Computed values

DFT-r2SCAN predicts that Sr3GeS [Pm-3m, no. 221] has a volume of the unit cell of 174.9 Å³ and a number of formula units Z of 1.

r²SCAN+U gives cesium hexafluorovanadate(V) [R-3, no. 148] a unit cell volume (hexagonal axes, Z = 3) of 407.8 Å³.

DFT (LDA) predicts that Zn4CdSe3Te2 [Imm2, no. 44] has a volume of the conventional unit cell of 501.0 Å³ and a number of formula units Z of 2.

SevenNet-0 (machine-learned potential) gives maslovite (BiPtTe) a conventional cell volume of 308.7 Å³ and a number of atoms in the cell of 12.

r²SCAN+rVV10 gives SrCd2TeO6 [Pc] a volume of the conventional unit cell of 260.6 Å³ and a number of atoms in the cell of 20.

r²SCAN+rVV10 gives HfMgCsF7 [Cmcm, no. 63] a cell volume V of 580.8 Å³, a number of formula units Z of 4 and a volume per atom of 14.52 Å³.

DFT-PBE gives InNi4Lu [F-43m, no. 216] a unit cell volume (Z = 4) of 343.7 Å³ and a volume per atom of 14.32 Å³.

DFT-r2SCAN predicts that Al2O3 [Pna21] has a unit cell volume (40 atoms) of 359.2 Å³.

revPBE predicts that PdCo3GeSi3 [Pm, no. 6] has a cell volume V of 105.4 Å³ and a number of formula units Z of 1.

r²SCAN+rVV10 predicts that PdLi2H2 [I4/mmm, no. 139] has a conventional cell volume (10 atoms) of 96.50 Å³ and a volume per atom of 9.650 Å³.

MACE-MPA-0+D3(BJ) (machine-learned potential) gives Ca3NSb [Pm-3m, no. 221] a unit cell volume (5 atoms) of 110.7 Å³ and a volume per atom of 22.15 Å³.

DFT-r2SCAN predicts that NbW2CN2 [Imm2, no. 44] has a volume of the conventional unit cell of 268.1 Å³ and a number of formula units Z of 4.

HISS+SOC gives Ru3WTa4 [P4/mmm, no. 123] a unit cell volume of 126.2 Å³ and a number of atoms in the cell of 8.

mBEEF gives WTaS5 [C2/c, no. 15] a conventional cell volume (28 atoms) of 596.3 Å³ and a volume per atom of 21.30 Å³.

DFT-r2SCAN gives ZnCuBa2 [R3m, no. 160] a cell volume (hexagonal axes, 12 atoms) of 453.5 Å³.

PET-OMAD-S (machine-learned potential) gives Cd4HgSe5 [I-4] a cell volume of 565.4 Å³ and a number of formula units Z of 2.

r²SCAN+rVV10 predicts that CdAg3K2 [P63/mmc, no. 194] has a conventional cell volume (12 atoms) of 294.7 Å³.

DFT-r2SCAN predicts that CuAsTe [Pnma] has a volume of the conventional unit cell of 296.5 Å³, a number of atoms in the cell of 12 and a volume per atom of 24.71 Å³.

PET-OMat-S (machine-learned potential) predicts that Zn3AuCa [I4mm, no. 107] has a cell volume V of 200.0 Å³ and a number of formula units Z of 2.

DFT-r2SCAN gives dichlorodioxomolybdenum(VI) [R32, no. 155] a unit cell volume (hexagonal axes, Z = 9) of 1135 Å³ and a volume per atom of 25.23 Å³.

DFT (LDA) predicts that PtRu [P4/mmm, no. 123] has a unit cell volume (2 atoms) of 27.76 Å³ and a volume per atom of 13.88 Å³.

DFT-PBE gives PtGdSi [Pnma, no. 62] a volume of the conventional unit cell (12 atoms) of 230.6 Å³ and a volume per atom of 19.22 Å³.

r²SCAN+rVV10 gives Ra2Ba4Au3Sb3 [P-3m1] a unit cell volume of 424.2 Å³ and a number of atoms in the cell of 12.

DFT-PBEsol predicts that PdAgO2 [R-3m] has a cell volume V (hexagonal axes) of 158.2 Å³, a number of atoms in the cell of 12 and a volume per atom of 13.19 Å³.